Calculated properties

At the PBEsol level, BiAlO3 (space group No. 160) shows a cell volume (hexagonal axes, 15 atoms) of 164.9 Å³.
At the PBEsol level, niobium diboride (space group No. 166) shows a cell volume (hexagonal axes) of 93.18 Å³ and a number of formula units Z of 3.
At the r²SCAN level, V2CuSb3 (space group P-4m2) shows a cell volume of 110.6 Å³ and a number of atoms in the cell of 6.
According to r2SCAN+rVV10, Tb4FeCr3O12 (space group No. 10) has a cell volume of 215.6 Å³ and a number of atoms in the cell of 20.
At the r2SCAN+rVV10 level, Be3SiB2 (space group No. 122) shows a cell volume of 205.4 Å³ and a number of atoms in the cell of 24.
According to PBE+D3(BJ), W3MoTe4Se4 (space group No. 6) has a cell volume of 268.8 Å³, a number of formula units Z of 1 and a volume per atom of 22.40 Å³.
According to rSCAN, BaPdZnAs2 (space group No. 119) has a cell volume (Z = 2) of 222.8 Å³ and a volume per atom of 22.28 Å³.
At the PBEsol level, Ga3AlP2Bi2 (space group No. 38) shows a cell volume of 406.9 Å³ and a number of atoms in the cell of 16.
At the rVV10 level, Zn2TeS (space group No. 1) shows a cell volume of 304.1 Å³ and a number of formula units Z of 3.
At the PBE level, TaWCo6 (space group No. 123) shows a cell volume of 94.80 Å³ and a number of atoms in the cell of 8.
At the r²SCAN level, TiMoN (space group I-4m2) shows a cell volume (12 atoms) of 143.1 Å³.
At the MACE-MPA-0 (machine-learned potential) level, NiInSn (space group I4/mmm) shows a cell volume (12 atoms) of 241.7 Å³.